Zn6SSe4Te (space group P3m1) | MACE-MPA-0 (machine-learned potential) (remark: without LO-TO splitting) | top zone-centre optical mode 292 cm⁻¹
SrGa2O4 (space group P21/c), O vacancy, site 4e at 0.23 0.75 0.29 | DD-RSH-CAM (remark: further charges may be stable) | charge-state transition level (+2/0) referenced to the VBM 4.35 eV | charge-state transition level (+2/0) under the CBM 2.59 eV